Computed values

When arsenic pentaselenide (As2Se5) in Fdd2, #43 is calculated with r²SCAN, the unit-cell volume (56 atoms) is 1865 Å³ and the volume per atom is 33.30 Å³.
We ran r²SCAN on Li2MnOS in Pmma and found that its unit-cell volume is 122.0 Å³, its number of atoms in the cell is 10 and its volume per atom is 12.20 Å³.
When HfZr2Se6 in P-31m, #162 is calculated with BEEF-vdW, the unit-cell volume (Z = 1) is 250.4 Å³ and the volume per atom is 27.82 Å³.
We ran r²SCAN+rVV10 on MnNiSb2 in P-3m1, #164 and found that its unit-cell volume (4 atoms) is 75.96 Å³.
When K3Bi2O2F5 in I4/mmm, #139 is calculated with r²SCAN, the unit-cell volume (Z = 2) is 403.0 Å³ and the volume per atom is 16.79 Å³.
We ran r²SCAN on Ba2CuO2Se in C2/m, #12 and found that its unit-cell volume is 633.1 Å³ and its number of atoms in the cell is 24.
We ran GGA-PBEsol on TaNbC2 in Imm2 and found that its unit-cell volume (8 atoms) is 90.56 Å³.
When EuMg5Ga2 in Immm, #71 is calculated with SevenNet-0 (machine-learned potential), the unit-cell volume (Z = 2) is 378.4 Å³.
When Ca3Ga8 in Immm, #71 is calculated with r²SCAN, the unit-cell volume is 467.9 Å³ and the number of formula units Z is 2.
When fcc copper is calculated with HSE06, the unit-cell volume is 47.75 Å³ and the number of atoms in the cell is 4.
We ran r²SCAN+D4 on Hf(TeO3)F2 in P-1, #2 and found that its unit-cell volume (14 atoms) is 172.5 Å³.
When lead tetraborate (PbB4O7) in Pmn2_1, #31 is calculated with AM05, the unit-cell volume (24 atoms) is 206.4 Å³.
We ran vdW-DF-cx on CuPN2 in I-42d and found that its unit-cell volume is 155.4 Å³ and its number of atoms in the cell is 16.
We ran r²SCAN on KMo2Br5F2 in C2, #5 and found that its unit-cell volume is 523.2 Å³ and its number of atoms in the cell is 20.
When SrCuO2 in Cmcm is calculated with PET-OMAD-S (machine-learned potential), the unit-cell volume is 224.5 Å³ and the number of formula units Z is 4.
We ran HSE12 on La3CP in Cmcm, #63 and found that its unit-cell volume (20 atoms) is 499.7 Å³.